Computed values

When SiTiN2 [R-3m] is calculated with PBEsol, the atomic volume is 8 Å³ per atom.
When Li2MnBr6 [P-31m] is calculated with r²SCAN+U, the atomic volume is 24 Å³ per atom.